DFT results

DFT (r2SCAN) run on As2 Co1 Zr1 (space group P4/nmm) finished: states at the Fermi level per eV per atom of its element (Zr 4d) = 0.34, states at the Fermi level per eV per atom of its element (Co 3d) = 0.38, states at the Fermi level per eV per atom of its element (As 4s) = 0.025, states at the Fermi level per eV per atom of its element (As 4p) = 0.17
DFT (r2SCAN) run on In1 La4 O1 Sn1 (space group Cmcm) finished: states at the Fermi level per eV per atom of its element (La 5d) = 1.08, states at the Fermi level per eV per atom of its element (La 4f) = 0.11, states at the Fermi level per eV per atom of its element (In 5s) = 0.020, states at the Fermi level per eV per atom of its element (In 5p) = 0.48, states at the Fermi level per eV per atom of its element (Sn 5s) = 0.008, states at the Fermi level per eV per atom of its element (Sn 5p) = 0.17
DFT (r2SCAN) run on Ag3Zn3In (space group P63/m) finished: states at the Fermi level per eV per atom of its element (Ag 4d) = 0.047, states at the Fermi level per eV per atom of its element (Zn 3d) = 0.006, states at the Fermi level per eV per atom of its element (In 5s) = 0.064, states at the Fermi level per eV per atom of its element (In 5p) = 0.53
DFT (r2SCAN) run on As1 O6 Pd1 Sr1 (space group P312) finished: states at the Fermi level per eV per atom of its element (Sr 4d) = 0.020, states at the Fermi level per eV per atom of its element (Pd 4d) = 0.64, states at the Fermi level per eV per atom of its element (As 4s) = 0.003, states at the Fermi level per eV per atom of its element (As 4p) = 0.011, states at the Fermi level per eV per atom of its element (O 2p) = 0.36
DFT (r2SCAN) run on C2 Hf3 Si1 (space group P63/mmc) finished: states at the Fermi level per eV per atom of its element (Hf 5d) = 0.39, states at the Fermi level per eV per atom of its element (Si 3p) = 0.20, states at the Fermi level per eV per atom of its element (C 2p) = 0.066
r²SCAN+U run on Cl12 Na5 V3 (space group P-62m) finished: states at the Fermi level per eV per atom of its element (V 3d) = 1.86, states at the Fermi level per eV per atom of its element (Cl 3p) = 0.065
DFT (r2SCAN) run on Ge4 La3 Pt2 (space group C2/m) finished: states at the Fermi level per eV per atom of its element (La 5d) = 0.65, states at the Fermi level per eV per atom of its element (La 4f) = 0.095, states at the Fermi level per eV per atom of its element (Pt 5d) = 0.26, states at the Fermi level per eV per atom of its element (Ge 4s) = 0.027, states at the Fermi level per eV per atom of its element (Ge 4p) = 0.34
DFT (r2SCAN) run on Au1 Sc1 Zn4 (space group P6/mmm) finished: states at the Fermi level per eV per atom of its element (Sc 3d) = 0.70, states at the Fermi level per eV per atom of its element (Au 5d) = 0.072, states at the Fermi level per eV per atom of its element (Zn 3d) = 0.006
DFT (r2SCAN) run on Al2 Ge1 Hf1 (space group I4/mmm) finished: states at the Fermi level per eV per atom of its element (Hf 5d) = 0.65, states at the Fermi level per eV per atom of its element (Al 3p) = 0.11, states at the Fermi level per eV per atom of its element (Ge 4s) = 0.015, states at the Fermi level per eV per atom of its element (Ge 4p) = 0.35
r²SCAN+rVV10 run on Ca2 La1 Sb2 (space group P-3m1) finished: states at the Fermi level per eV per atom of its element (La 5d) = 1.55, states at the Fermi level per eV per atom of its element (La 4f) = 0.17, states at the Fermi level per eV per atom of its element (Ca 3d) = 0.63, states at the Fermi level per eV per atom of its element (Sb 5s) = 0.004, states at the Fermi level per eV per atom of its element (Sb 5p) = 0.048
r²SCAN+rVV10 run on Y6Bi2Sb3Te (space group C2/m) finished: states at the Fermi level per eV per atom of its element (Y 4d) = 0.31, states at the Fermi level per eV per atom of its element (Bi 6s) = 0.001, states at the Fermi level per eV per atom of its element (Bi 6p) = 0.065, states at the Fermi level per eV per atom of its element (Sb 5s) = 0.001, states at the Fermi level per eV per atom of its element (Sb 5p) = 0.054, states at the Fermi level per eV per atom of its element (Te 5s) = 0.001
DFT (r2SCAN) run on Pt12 V1 Zr3 (space group P4/mmm) finished: states at the Fermi level per eV per atom of its element (Zr 4d) = 0.095, states at the Fermi level per eV per atom of its element (V 3d) = 0.82, states at the Fermi level per eV per atom of its element (Pt 5d) = 0.28